Calculated properties

Calculations on Ba2IrAuN (space group P4/mmm) with r2SCAN+rVV10 yield an unscreened free-carrier plasma energy ħω_p of 4.54 eV, a minimum unscreened plasma energy over polarizations of 3.59 eV, a lowest-energy plasmon of 10.92 eV, an onset of interband transitions of 0.65 eV and an absorptance averaged over the solar spectrum in the opaque limit of 54 %.

Calculations on Ba₈AgAs₅ (space group I4̄) with r2SCAN+rVV10 yield an incompressibility of 31 GPa.

With r2SCAN, we obtain for ScInSeS (space group R3m) an occupation n_3d per Sc atom of 1.6, an occupation n_5s per In atom of 1.7, an occupied In 5s band center relative to the valence band maximum of -3.75 eV, an occupation n_5p per In atom of 1.0, an occupation n_4p per Se atom of 4.7 and an occupied Se 4p band center relative to the valence band maximum of -3.16 eV.

With r2SCAN+rVV10 with HSE06 band edges, we obtain for I4/mmm K2MgH4(001) on P42/mnm TiO2(100) a VBO (film − the substrate) of 2.52 eV and a CBO (film − the substrate) of 3.75 eV.